crystal; space group; functional; remark; result
monoclinic AlTeI; #12; r2SCAN+rVV10 shifted to the HSE06 gap; -; "theoretical absorption onset energy minus bandgap 0.35 eV; energy at which direct absorption first reaches 10 per micrometre 3.85 eV; optical absorption coefficient for vertical transitions at a wavelength of 589 nm 0.00 per μm; maximum theoretical PV efficiency for a 0.5-micrometer-thick absorber (direct absorption only) 5.7 %"
tetragonal K4NaCuO2S; #123; r2SCAN+rVV10 shifted to the HSE06 gap; -; "theoretical absorption onset energy minus bandgap 0.56 eV; energy at which direct absorption first reaches 10 per micrometre 4.11 eV; optical absorption coefficient for vertical transitions at a wavelength of 589 nm 0.00 per μm; maximum theoretical PV efficiency for a 0.5-micrometer-thick absorber (direct absorption only) 2.4 %"
monoclinic CsLiPuCl4; #11; r2SCAN+rVV10 shifted to the HSE06 gap; -; "theoretical absorption onset energy minus bandgap 0.00 eV; energy at which direct absorption first reaches 10 per micrometre 1.34 eV; maximum theoretical PV efficiency for a 0.5-micrometer-thick absorber (direct absorption only) 29.5 %"
monoclinic MgFeGa4O8; #8; r2SCAN+U shifted to the HSE06 gap; -; "theoretical absorption onset energy minus bandgap 2.67 eV; energy at which direct absorption first reaches 10 per micrometre 4.75 eV; optical absorption coefficient for vertical transitions at a wavelength of 589 nm 0.13 per μm; maximum theoretical PV efficiency for a 0.5-micrometer-thick absorber (direct absorption only) 2.9 %"
KBeScSe3; Cmcm; r2SCAN shifted to the HSE06 gap; -; "theoretical absorption onset energy minus bandgap 0.10 eV; energy at which direct absorption first reaches 10 per micrometre 3.10 eV; optical absorption coefficient for vertical transitions at a wavelength of 589 nm 0.00 per μm; maximum theoretical PV efficiency for a 0.5-micrometer-thick absorber (direct absorption only) 9.9 %"
rhombohedral Rb3Pr3ZrS8; #166; r2SCAN+rVV10 shifted to the HSE06 gap; 4f levels left out; "theoretical absorption onset energy minus bandgap 0.44 eV; energy at which direct absorption first reaches 10 per micrometre 3.43 eV; optical absorption coefficient for vertical transitions at a wavelength of 589 nm 0.00 per μm; maximum theoretical PV efficiency for a 0.5-micrometer-thick absorber (direct absorption only) 3.5 %"
monoclinic KSbPo2; #15; r2SCAN+rVV10 shifted to the HSE06 gap; -; "theoretical absorption onset energy minus bandgap 0.10 eV; energy at which direct absorption first reaches 10 per micrometre 1.84 eV; maximum theoretical PV efficiency for a 0.5-micrometer-thick absorber (direct absorption only) 26.9 %"
rhombohedral HgHfSe2; #160; r2SCAN+rVV10 shifted to the HSE06 gap; -; "theoretical absorption onset energy minus bandgap 0.26 eV; energy at which direct absorption first reaches 10 per micrometre 2.01 eV; optical absorption coefficient for vertical transitions at a wavelength of 589 nm 18 per μm; maximum theoretical PV efficiency for a 0.5-micrometer-thick absorber (direct absorption only) 20.5 %"
orthorhombic PbCuScS3; #63; r2SCAN shifted to the HSE06 gap with spin–orbit coupling; -; "theoretical absorption onset energy minus bandgap 0.58 eV; energy at which direct absorption first reaches 10 per micrometre 2.63 eV; optical absorption coefficient for vertical transitions at a wavelength of 589 nm 0.00 per μm; maximum theoretical PV efficiency for a 0.5-micrometer-thick absorber (direct absorption only) 10.7 %"
Fe2TiO4; P21; r2SCAN+U shifted to the HSE06 gap; -; "theoretical absorption onset energy minus bandgap 0.03 eV; energy at which direct absorption first reaches 10 per micrometre 2.88 eV; optical absorption coefficient for vertical transitions at a wavelength of 589 nm 0.00 per μm; maximum theoretical PV efficiency for a 0.5-micrometer-thick absorber (direct absorption only) 15.8 %"
orthorhombic CsZnScTe3; #63; r2SCAN+rVV10 shifted to the HSE06 gap; -; "theoretical absorption onset energy minus bandgap 0.09 eV; energy at which direct absorption first reaches 10 per micrometre 2.45 eV; optical absorption coefficient for vertical transitions at a wavelength of 589 nm 2.6 per μm; maximum theoretical PV efficiency for a 0.5-micrometer-thick absorber (direct absorption only) 25.0 %"
rhombohedral BaSrBiAt; #160; r2SCAN shifted to the HSE06 gap with spin–orbit coupling; -; "theoretical absorption onset energy minus bandgap 0.20 eV; energy at which direct absorption first reaches 10 per micrometre 1.71 eV; optical absorption coefficient for vertical transitions at a wavelength of 589 nm 17 per μm; maximum theoretical PV efficiency for a 0.5-micrometer-thick absorber (direct absorption only) 26.3 %"
Li3Sm3ZrSe8; R-3m; r2SCAN+rVV10 shifted to the HSE06 gap; 4f levels left out; "theoretical absorption onset energy minus bandgap 0.50 eV; energy at which direct absorption first reaches 10 per micrometre 2.91 eV; optical absorption coefficient for vertical transitions at a wavelength of 589 nm 0.42 per μm; maximum theoretical PV efficiency for a 0.5-micrometer-thick absorber (direct absorption only) 14.4 %"
tetragonal CsAgMnSe2; #119; r2SCAN+rVV10 shifted to the HSE06 gap; -; "theoretical absorption onset energy minus bandgap 0.05 eV; energy at which direct absorption first reaches 10 per micrometre 3.17 eV; optical absorption coefficient for vertical transitions at a wavelength of 589 nm 0.00 per μm; maximum theoretical PV efficiency for a 0.5-micrometer-thick absorber (direct absorption only) 11.4 %"
tetragonal K4OsO4; #87; r2SCAN shifted to the HSE06 gap; -; "theoretical absorption onset energy minus bandgap 0.02 eV; optical absorption coefficient for vertical transitions at a wavelength of 589 nm 0.00 per μm; maximum theoretical PV efficiency for a 0.5-micrometer-thick absorber (direct absorption only) 3.4 %"
AsSeS; C2/m; r2SCAN+rVV10 shifted to the HSE06 gap; -; "theoretical absorption onset energy minus bandgap 0.52 eV; energy at which direct absorption first reaches 10 per micrometre 2.09 eV; optical absorption coefficient for vertical transitions at a wavelength of 589 nm 11 per μm; maximum theoretical PV efficiency for a 0.5-micrometer-thick absorber (direct absorption only) 15.6 %"
tetragonal SrCe2PN5; #140; r2SCAN shifted to the HSE06 gap; -; "theoretical absorption onset energy minus bandgap 0.36 eV; energy at which direct absorption first reaches 10 per micrometre 1.97 eV; optical absorption coefficient for vertical transitions at a wavelength of 589 nm 15 per μm; maximum theoretical PV efficiency for a 0.5-micrometer-thick absorber (direct absorption only) 20.5 %"
orthorhombic VSe2 (vanadium diselenide); #64; r2SCAN+rVV10 shifted to the HSE06 gap; -; "theoretical absorption onset energy minus bandgap 0.21 eV; energy at which direct absorption first reaches 10 per micrometre 1.48 eV; optical absorption coefficient for vertical transitions at a wavelength of 589 nm 38 per μm; maximum theoretical PV efficiency for a 0.5-micrometer-thick absorber (direct absorption only) 20.3 %"
monoclinic NaNd2IrO6; #14; r2SCAN shifted to the HSE06 gap; 4f levels left out; "theoretical absorption onset energy minus bandgap 0.05 eV; energy at which direct absorption first reaches 10 per micrometre 1.71 eV; optical absorption coefficient for vertical transitions at a wavelength of 589 nm 7.8 per μm; maximum theoretical PV efficiency for a 0.5-micrometer-thick absorber (direct absorption only) 26.7 %"
Fr4AmO5; C2; r2SCAN shifted to the HSE06 gap; -; "theoretical absorption onset energy minus bandgap 0.09 eV; energy at which direct absorption first reaches 10 per micrometre 3.88 eV; optical absorption coefficient for vertical transitions at a wavelength of 589 nm 0.00 per μm; maximum theoretical PV efficiency for a 0.5-micrometer-thick absorber (direct absorption only) 9.5 %"
rhombohedral LaInSe2; #166; r2SCAN+rVV10 shifted to the HSE06 gap; -; "theoretical absorption onset energy minus bandgap 0.76 eV; energy at which direct absorption first reaches 10 per micrometre 2.84 eV; optical absorption coefficient for vertical transitions at a wavelength of 589 nm 0.00 per μm; maximum theoretical PV efficiency for a 0.5-micrometer-thick absorber (direct absorption only) 10.9 %"
ErCuW2O8; P2/c; r2SCAN shifted to the HSE06 gap; 4f levels left out; "theoretical absorption onset energy minus bandgap 0.22 eV; energy at which direct absorption first reaches 10 per micrometre 2.45 eV; optical absorption coefficient for vertical transitions at a wavelength of 589 nm 0.00 per μm; maximum theoretical PV efficiency for a 0.5-micrometer-thick absorber (direct absorption only) 14.9 %"
monoclinic ordered Rb1.5Na0.5CeSe3; #12; r2SCAN+rVV10 shifted to the HSE06 gap; -; "theoretical absorption onset energy minus bandgap 0.12 eV; energy at which direct absorption first reaches 10 per micrometre 2.24 eV; optical absorption coefficient for vertical transitions at a wavelength of 589 nm 0.12 per μm; maximum theoretical PV efficiency for a 0.5-micrometer-thick absorber (direct absorption only) 18.5 %"
monoclinic CaLaPuN3; #11; r2SCAN shifted to the HSE06 gap; -; "theoretical absorption onset energy minus bandgap 0.01 eV; energy at which direct absorption first reaches 10 per micrometre 2.03 eV; optical absorption coefficient for vertical transitions at a wavelength of 589 nm 17 per μm; maximum theoretical PV efficiency for a 0.5-micrometer-thick absorber (direct absorption only) 32.8 %"